Computed values

Calculations on manganese(III) fluoride (MnF₃) [Pm3̄m] with r²SCAN+U yield a conventional cell volume (4 atoms) of 56.48 Å³ and a volume per atom of 14.12 Å³. With r²SCAN, we obtain for Cd₂InBiO₆ (cadmium indium bismuth oxide) [R3] a conventional cell volume (hexagonal axes) of 402.0 Å³, a number of formula units Z of 3 and a volume per atom of 13.40 Å³. Calculations on Ca₄Po₃Te [Pm3̄m] with PET-MAD-S 1.6 (machine-learned potential) yield a conventional cell volume of 272.5 Å³ and a number of formula units Z of 1. With PET-OMAD-S+D3(BJ) (machine-learned potential), we obtain for Al₂InB₂As₅ [R3m] a conventional cell volume (hexagonal axes) of 584.4 Å³, a number of atoms in the cell of 30 and a volume per atom of 19.48 Å³. With r²SCAN, we obtain for the Sr-Pd-In compound Sr₂Pd₃In [P6₃/mmc] a conventional cell volume (Z = 2) of 262.7 Å³ and a volume per atom of 21.89 Å³. Calculations on Nb8ReWMo2 [C2/m] with PBEsol yield a conventional cell volume (24 atoms) of 398.4 Å³. Calculations on Ga₃Sr₃SbSi₂O₁₄ [P321] with HSE06 yield a conventional cell volume (Z = 1) of 303.8 Å³. Calculations on Ta₃NbV₂N₆ (tantalum niobium vanadium nitride) [P3] with PET-OMAD-S (machine-learned potential) yield a conventional cell volume (12 atoms) of 127.5 Å³. With r²SCAN, we obtain for Cs4SnGeI11Cl [Cm] a conventional cell volume of 1598 Å³ and a number of formula units Z of 2. With LDA, we obtain for C54 titanium disilicide a conventional cell volume (Z = 8) of 324.9 Å³. With rigid-ion Morse (force field), we obtain for GeTi2O6 [C222] a conventional cell volume of 332.5 Å³, a number of atoms in the cell of 18 and a volume per atom of 18.47 Å³. Calculations on SnMo3SiN5 [P-3] with r²SCAN+rVV10 yield a conventional cell volume (Z = 8) of 938.4 Å³. Calculations on SnSi2O6 [C2] with LDA yield a conventional cell volume (Z = 2) of 233.7 Å³.